Computed values

PBE+U gives rhombohedral DyCo₃B₄O₁₂ [R32] a unit-cell volume (hexagonal axes, Z = 3) of 553.2 Å³. GGA-PBEsol predicts that rhombohedral PbB₂GeO₆ [R-3] has a volume of the unit cell (hexagonal axes, 30 atoms) of 330.8 Å³. r2SCAN meta-GGA gives tetragonal palladium thallium boride Pd₆Tl₂B [P4/mmm] a conventional cell volume of 142.1 Å³ and a number of formula units Z of 1. r²SCAN+rVV10 gives antifluorite K₂Se a cell volume V (12 atoms) of 443.5 Å³. DFT-LDA gives monoclinic Si₂GeN₄ [P2₁/m] a unit cell volume of 152.7 Å³ and a number of atoms in the cell of 14. r2SCAN meta-GGA gives orthorhombic nickel cobalt boride NiCo₃B₂ [Fmm2] a unit cell volume of 206.8 Å³, a number of formula units Z of 4 and a volume per atom of 8.617 Å³. r2SCAN meta-GGA gives tetragonal RbLi₂SeCl [I4mm] a conventional cell volume of 241.2 Å³ and a number of formula units Z of 2. MACE-MPA-0 (machine-learned potential) gives cubic potassium lithium oxide K₅Li₃O₄ [P-43m] a conventional cell volume of 221.5 Å³, a number of formula units Z of 1 and a volume per atom of 18.46 Å³. PET-MAD-S 1.6 (machine-learned potential) predicts that LiLaI4 [Pmc21] has a volume of the unit cell of 475.5 Å³ and a number of atoms in the cell of 12. GGA-PBE gives rock-salt LiBr a unit cell volume of 167.1 Å³, a number of formula units Z of 4 and a volume per atom of 20.89 Å³. r2SCAN meta-GGA predicts that tetragonal zirconium molybdenum silicide ZrMoSi [I4/mmm] has a unit-cell volume of 205.9 Å³ and a number of formula units Z of 4. MACE-MPA-0+D3(BJ) (machine-learned potential) gives monoclinic In₂Ga₃AlSb₃As₃ [Cm] a conventional cell volume of 658.5 Å³ and a number of formula units Z of 2. r2SCAN meta-GGA gives FeSiB [C2/m] a unit cell volume of 119.8 Å³, a number of atoms in the cell of 12 and a volume per atom of 9.980 Å³. PET-MAD-S 1.6 (machine-learned potential) gives WC-type MoP a cell volume V (Z = 1) of 28.86 Å³. rev-vdW-DF2 predicts that hexagonal In₂PBr [P-6m2] has a unit cell volume (Z = 2) of 283.4 Å³. rVV10 gives monoclinic ordered MoS₀.₅Te₀.₇₅Se₀.₇₅ [Pm] a unit cell volume of 269.6 Å³ and a number of atoms in the cell of 12.